Calculated properties

Sr6CN2Te [P4/mmm] by r²SCAN => unit cell volume 258.7 Å³, number of atoms in the cell 10
Co7 Hf2 [Fmmm] by r²SCAN => unit cell volume 462.6 Å³, number of formula units Z 4
Hg11 S12 Zn1 [P1] by r²SCAN => volume of the conventional unit cell 602.9 Å³, number of atoms in the cell 24, volume per atom 25.12 Å³
Li1 Ni1 O4 P1 [Pnma] by r²SCANh => unit-cell volume (28 atoms) 271.6 Å³
Bi2 Ge1 Te4 [R3m] by LDA => unit-cell volume (hexagonal axes) 645.2 Å³, number of formula units Z 3
rhombohedral PbNb2O6 [R3m] by r²SCAN => unit-cell volume (hexagonal axes) 1115 Å³, number of atoms in the cell 81, volume per atom 13.77 Å³
VIrGa [I4mm] by TM => unit cell volume (Z = 2) 82.06 Å³, volume per atom 13.68 Å³
Cu5Sb4Te5 [Imm2] by r²SCAN => volume of the conventional unit cell (28 atoms) 785.1 Å³
Mg5 Pd1 Sn1 [P4/mmm] by revTPSS => unit cell volume 147.6 Å³, number of formula units Z 1, volume per atom 21.09 Å³
ordered Ga0.5Al0.5P0.25As0.75 [Pmm2] by GFN1-xTB (tight binding) => volume of the conventional unit cell 179.9 Å³, number of atoms in the cell 8
Au1 C1 Ir1 Sr2 [P4/mmm] by LDA => cell volume V 106.8 Å³, number of formula units Z 1
Be1 Cu2 Ge1 Se4 [I-4] by PBEsol => volume of the unit cell 318.0 Å³, number of formula units Z 2
Hf2 Ni4 Si7 Ti2 [I4/mmm] by PBE => unit cell volume (Z = 4) 816.0 Å³, volume per atom 13.60 Å³
Pb(SCN)Cl [Pnma] by r²SCAN => conventional cell volume (Z = 4) 421.8 Å³, volume per atom 21.09 Å³
F10 Hg3 Rb4 [I4/mmm] by r²SCAN => unit-cell volume (34 atoms) 658.9 Å³
Sr2RhInN [P4/mmm] by r²SCAN => volume of the conventional unit cell 116.5 Å³, number of formula units Z 1